Calculated properties

When CrMo2Te4Se2 (R3m) is calculated with r2SCAN+rVV10, the Cr 3d PDOS at E_F (states/eV/Cr atom) is 0.61, the Mo 4d PDOS at E_F (states/eV/Mo atom) is 0.30, the Te 5s PDOS at E_F (states/eV/Te atom) is 0.006, the Te 5p PDOS at E_F (states/eV/Te atom) is 0.081 and the Se 4p PDOS at E_F (states/eV/Se atom) is 0.29. When Nb4Rh5Bi5 (I-4, #82) is calculated with r²SCAN, the principal component of the electric field gradient at the niobium site is 0.96 ×10²¹ V/m², the Nb quadrupolar asymmetry parameter η_Q is 0.73, the magnitude of C_Q(Nb) is 7.45 MHz and the highest ν_NQR(Nb) is 1.19 MHz. When RhPtZn4Ge2 (P-6m2) is calculated with r²SCAN, the modulus of rigidity is 43.8 GPa, the tensile modulus is 118 GPa, the Poisson's coefficient ν is 0.35, the D_calc is 9.44 g/cm3, the hydrostatic bulk modulus is 132 GPa and the A^U is 1.3. We ran r2SCAN+rVV10 on hexagonal Mg(0001) on an orthorhombic RuGa2(001) substrate and found that its shortest interatomic distance across the interface is 2.66 Å and its interfacial dipole shift is -0.535 eV. When Hf4InC2P (P-6m2) is calculated with r²SCAN, the density of states at the Fermi level with spin-orbit coupling is 0.36 per eV per atom. When YCoB4 (Pbam, #55) is calculated with r²SCAN, the largest atom-resolved magnetic moment is 0.94 Bohr magnetons, the μ_0M is 0.00 T, the absolute DOS spin polarization at E_F is 0.00 % and the energy advantage of parallel spin alignment over the best alternative arrangement is -24 meV per magnetic atom. We ran r2SCAN with spin–orbit coupling on electrons in the conduction band of KMo3Se3 (P6_3/m, #176) (remark: The undoped crystal's own electrons and holes change the coefficient by 10 μV/K or more up to 10²⁰ per cm³ at 300 K, up to 10²⁰ at 600 K and up to 10²¹ at 900 K, and the second set's often at heavier doping and lower temperature too. Those values hang on the overlap, and on giving electrons and holes the same relaxation time. r2SCAN can close a real gap. HSE06 gives these bands no gap) and found that its Seebeck coefficient S at T = 300 K and doping concentration 1e+18 cm⁻³ is -2 μV K⁻¹, its Seebeck coefficient S at T = 300 K and doping concentration 1e+19 cm⁻³ is -7 μV K⁻¹ and its Seebeck coefficient S at T = 300 K and doping concentration 1e+21 cm⁻³ is -18 μV K⁻¹. When SrAg2SeS (I4cm, #108) is calculated with r2SCAN+rVV10, the CBM effective mass is 0.25 m₀. When LiGaSe2 (P-4m2, #115) is calculated with GGA-PBEsol, the lowest q = 0 optical phonon frequency ν_opt (minus sign if imaginary) is 72.86 cm-1, the direction-averaged lattice contribution to the thermal conductivity at 300 K is 14.61 W/m-K, the basal-plane (⊥ c) lattice thermal conductivity at T = 300 K is 18.38 W/m-K, the lattice thermal conductivity parallel to c (300 K) is 7.081 W/m-K and the mean κ_lat of the monoisotopic crystal at T = 300 K is 15.34 W/m-K. When Th2Tl (I4/mcm, #140) is calculated with r²SCAN, the maximum ρλ over the transport axes is 22.3 ×10⁻¹⁶ Ω m². When PaVCl6 (C2/m) is calculated with r2SCAN+U+rVV10, the calculated E_g^dir is 1.13 eV and the calculated E_g (with SOC) is 0.96 eV. When HfCu2 (I4/mmm, #139) is calculated with r²SCAN, the CIE 1976 lightness is 78, the a* value is -2, the CIELAB b* is 7 and the C* is 7.